Simulation summary

DFT-r2SCAN predicts that Zn9Pd2Sr (space group I4_1/amd, #141) has a volume of the unit cell of 780.0 Å³, a number of atoms in the cell of 48 and a volume per atom of 16.25 Å³.
DFT-r2SCAN gives cubic antiperovskite GaNi3N a unit cell volume of 52.50 Å³, a number of formula units Z of 1 and a volume per atom of 10.50 Å³.
DFT-HSE06 predicts that CaGeSeO6 (space group P312) has a unit cell volume of 104.5 Å³, a number of formula units Z of 1 and a volume per atom of 11.61 Å³.
DFT (LDA) predicts that Ge2SSe3 (space group C2, #5) has a unit cell volume of 292.9 Å³, a number of formula units Z of 2 and a volume per atom of 24.41 Å³.
DFT-PBEsol predicts that Nb2Mg3S8 (space group C2/m, #12) has a unit cell volume (26 atoms) of 562.3 Å³ and a volume per atom of 21.63 Å³.
PBE+D3(BJ) predicts that Al8Te3Se3S2 (space group P3m1) has a volume of the conventional unit cell of 413.3 Å³, a number of formula units Z of 1 and a volume per atom of 25.83 Å³.
DFT-r2SCAN predicts that Rb2VMnF6 (space group Fm-3m) has a cell volume of 591.8 Å³, a number of formula units Z of 4 and a volume per atom of 14.80 Å³.
optB86b-vdW+U predicts that ordered HgS0.5Se0.5 (space group R3m, #160) has a unit cell volume (hexagonal axes) of 337.0 Å³ and a number of atoms in the cell of 12.
DFT-PBEsol predicts that PdCaF6 (space group Fm-3m, #225) has a volume of the unit cell (Z = 4) of 564.1 Å³ and a volume per atom of 17.63 Å³.
DFT-r2SCAN predicts that CoTaAs2 (space group P6_3/mmc, #194) has a unit cell volume (8 atoms) of 123.6 Å³ and a volume per atom of 15.45 Å³.
DFT-PBEsol gives Mn2MgSiO6 (space group R3, #146) (remark: not the ground state) a cell volume (hexagonal axes, Z = 3) of 284.2 Å³.
MEAM (force field) gives Al3Pt2 (space group P-3m1, #164) a unit cell volume of 81.16 Å³ and a number of formula units Z of 1.